DFT results

orthorhombic Sc$_6$Pt$_5$Ag intermetallic (space group Immm) / r2SCAN meta-GGA / Im ε$_{inter}$ at ħω = 0.5 eV 73 / Im ε$_{inter}$ at ħω = 0.75 eV 27 / Im ε$_{inter}$ at ħω = 1 eV 15 / Im ε$_{inter}$ at ħω = 1.25 eV 9.4 / Im ε$_{inter}$ at ħω = 1.5 eV 8.4 / Im ε$_{inter}$ at ħω = 2 eV 5.5
CsCeCdSe3 (space group Cmcm) / BLYP / E$_f$ -1.45 eV per atom
tetragonal Sc$_3$Ru$_2$Zn intermetallic (space group P4/mmm) / r2SCAN meta-GGA / nearest-neighbour Sc–Ru distance 2.72 Å / nearest-neighbour Sc–Zn distance 2.91 Å
monoclinic MnSeO$_4$·H$_2$O (space group C2/c) / r2SCAN+U / effective mass of holes in a direction inclined at 2° to [10$\bar{1}$] 5.1 m_e / hole effective mass along b 8.0 m_e / effective mass of holes in a direction inclined at 5° to [101] 9.7 m_e
scandium nickel carbide (ScNiC$_2$), thin (100)-oriented layer, ≈8 Å thick, Ni → Cu substitution at the outermost Ni sites / DFT-LDA (remark: doubtful) / work function φ 4.04 eV
inverse spinel Zn$_2$SnO$_4$ (space group Imma) / r2SCAN + SOC / intrinsic Seebeck coefficient at 900 K -710 μV K⁻¹
Cu2MgSiTe3S (space group Cm), F on Te's site, site 4b at 0.13 0.24 0.74, in the growth that favours it most / r2SCAN+rVV10 with HSE06 band edges / formation energy ΔE$_f$ with the Fermi level at the center of the bandgap 2.43 eV
cubic silver scandium sulfide (AgScS$_2$) (space group Fd$\bar{3}$m) / r2SCAN meta-GGA / ρ$_{calc}$ 4.65 g cm⁻³ / cohesive energy 4.60 eV per atom